Computed values

Q: What does r2SCAN meta-GGA give for SrCaAg10 (Pmmm, No. 47)?
A: The T_vis of a 10 nm film is 51 %, the width of the hyperbolic region is 0.00 eV and the mean imaginary dielectric constant ε₂ due to interband transitions at wavelengths of 800 to 2500 nm is 18.

Task: estimate the r2SCAN+rVV10 result for Ca3LaTe4 (Cmmm, No. 65).
Answer: T_vis of a 10 nm film 88 %, width of the hyperbolic region 0.00 eV and mean imaginary dielectric constant ε₂ due to interband transitions at wavelengths of 800 to 2500 nm 0.89

Task: estimate the r2SCAN meta-GGA result for Sc4Hf3ZrN8 (R-3m, No. 166).
Answer: T_vis of a 10 nm film 90 %, width of the hyperbolic region 0.00 eV and mean imaginary dielectric constant ε₂ due to interband transitions at wavelengths of 800 to 2500 nm 1.3

Q: What does r2SCAN meta-GGA give for YScZr2N4 (Imma)?
A: The T_vis of a 10 nm film is 91 %, the width of the hyperbolic region is 0.00 eV and the mean imaginary dielectric constant ε₂ due to interband transitions at wavelengths of 800 to 2500 nm is 3.4.

Q: What does r2SCAN meta-GGA give for YZr3N4 (Cmmm)?
A: The T_vis of a 10 nm film is 81 %, the width of the hyperbolic region is 0.00 eV and the mean imaginary dielectric constant ε₂ due to interband transitions at wavelengths of 800 to 2500 nm is 7.5.

Task: estimate the r2SCAN+rVV10 result for Gd2SbI2 (P-3m1, No. 164).
Answer: T_vis of a 10 nm film 52 %, width of the hyperbolic region 0.54 eV and mean imaginary dielectric constant ε₂ due to interband transitions at wavelengths of 800 to 2500 nm 2.0